Computed values

Task: estimate the PBEsol result for MgCuZn₂ (space group Fm3̄m).
Answer: conventional cell volume (Z = 4) 227.1 Å³ and volume per atom 14.19 Å³

Task: estimate the r2SCAN result for YbAg₂Si₂ (space group Fmmm).
Answer: volume of the unit cell 370.3 Å³ and number of formula units Z 4

Task: estimate the PBE result for NiIn₄AuSn₄ (space group C2).
Answer: conventional cell volume 490.7 Å³ and number of formula units Z 2

Q: What does r2SCAN give for Cu₂SnSiCl₁₂ (space group P1̄)?
A: The unit cell volume (16 atoms) is 405.4 Å³.

Q: What does PBEsol+U give for rhombohedral FeF₃?
A: The unit-cell volume (hexagonal axes, 24 atoms) is 290.6 Å³.

Q: What does HSE06+D3 give for TaOF₂ (space group Cmmm)?
A: The cell volume (16 atoms) is 251.5 Å³.

Task: estimate the LDA result for As₂Sb₂Se₃Te₃ (space group C2/m).
Answer: cell volume V 549.2 Å³ and number of atoms in the cell 20

Task: estimate the PBEsol result for LuAgNb₄O₁₂ (space group P1̄).
Answer: conventional cell volume (18 atoms) 310.6 Å³

Task: estimate the HSE06 result for Hf₄Pt₄TlInSb₂ (space group I4̄).
Answer: unit cell volume (24 atoms) 507.8 Å³

Q: What does r²SCAN+U give for infinite-layer CaCuO₂?
A: The volume of the conventional unit cell is 46.72 Å³ and the number of atoms in the cell is 4.

Q: What does PBEsol give for PbB₂ZrSO₅ (space group P1)?
A: The cell volume V (10 atoms) is 138.5 Å³ and the volume per atom is 13.85 Å³.

Q: What does rigid-ion Morse (force field) give for Ba3ZrTi2O9 (space group P-3m1)?
A: The cell volume (15 atoms) is 201.3 Å³.